First-principles data

* In$_2$ZnZr (P4/mmm): HSE06 volume of the conventional unit cell 80.31 Å³, number of formula units Z 1
* InPd$_2$Th$_2$ (P4/mbm): r2SCAN volume of the unit cell 240.4 Å³, number of formula units Z 2, volume per atom 24.04 Å³
* LaY2Ga (P4/mmm): r2SCAN unit cell volume 112.6 Å³, number of formula units Z 1, volume per atom 28.16 Å³
* CaGeO3 (I41/a): HSE06 unit cell volume 1944 Å³, number of formula units Z 32, volume per atom 12.15 Å³
* La2Ir5Si4 (Fmmm): r2SCAN conventional cell volume (Z = 4) 785.8 Å³
* AgCu (P$\bar{6}$m2): BEEF-vdW volume of the conventional unit cell (2 atoms) 31.42 Å³, volume per atom 15.71 Å³
* CdGa2SnO6 (C2/c): MACE-MPA-0 (machine-learned potential) volume of the unit cell (40 atoms) 575.8 Å³
* BLaN$_2$ (R$\bar{3}$c): r2SCAN+rVV10 unit cell volume (hexagonal axes) 929.5 Å³, number of atoms in the cell 72
* La8As3P3N (R-3m): r2SCAN+rVV10 cell volume V (hexagonal axes, 45 atoms) 1301 Å³
* CuI (C2/m): HSE06+D3 volume of the conventional unit cell 600.0 Å³, number of atoms in the cell 24
* CrMo$_4$Nb (Cmmm): PBEsol unit cell volume 180.0 Å³, number of formula units Z 2
* Al$_3$B$_5$N$_8$ (Pm): PBE+D3(BJ) unit-cell volume 161.1 Å³, number of formula units Z 1, volume per atom 10.07 Å³
* BeHg$_3$S$_4$ (P$\bar{4}$3m): optB86b-vdW cell volume V (8 atoms) 181.2 Å³
* Zr4Pt2O (I4/mmm): r2SCAN unit-cell volume (Z = 2) 260.4 Å³
* cubic BaFeO3 (Pm-3m): r2SCAN cell volume V (5 atoms) 61.20 Å³
* SeY (Pm$\bar{3}$m): MS0 cell volume (2 atoms) 44.67 Å³